Computed values

Within r²SCAN, ScTiAu₄ (space group P4/mmm, No. 123) is found to have a scandium electric field gradient (V_zz) of -0.13 ×10²¹ V/m², an asymmetry parameter η of the Sc EFG tensor of 0.00, a Sc quadrupolar coupling magnitude of 0.679 MHz, a highest Sc NQR frequency of 0.146 MHz, a titanium electric field gradient (V_zz) of 0.61 ×10²¹ V/m² and an asymmetry parameter η of the Ti EFG tensor of 0.00.
RbHg2BSe4 (space group I222) was studied in r2SCAN+rVV10, where its rubidium electric field gradient (V_zz) equals 1.53 ×10²¹ V/m², its asymmetry parameter η of the Rb EFG tensor equals 0.10, its Rb quadrupolar coupling magnitude equals 4.93 MHz, its highest Rb NQR frequency equals 2.47 MHz and its boron electric field gradient (V_zz) equals 0.151 ×10²¹ V/m².
Pd₃AgTe (space group P2₁/m, No. 11) was studied in r²SCAN, where its silver electric field gradient (V_zz) equals -1.73 ×10²¹ V/m², its asymmetry parameter η of the Ag EFG tensor equals 0.50, its tellurium electric field gradient (V_zz) equals 1.77 ×10²¹ V/m² and its asymmetry parameter η of the Te EFG tensor equals 0.47.
K₇SrLu₂B₁₅O₃₀ (space group R32, No. 155) was studied in r²SCAN, where its strontium electric field gradient (V_zz) equals -13.1 ×10²¹ V/m², its asymmetry parameter η of the Sr EFG tensor equals 0.00, its Sr quadrupolar coupling magnitude equals 96.6 MHz, its highest Sr NQR frequency equals 16.1 MHz, its lutetium electric field gradient (V_zz) equals -7.20 ×10²¹ V/m² and its asymmetry parameter η of the Lu EFG tensor equals 0.00.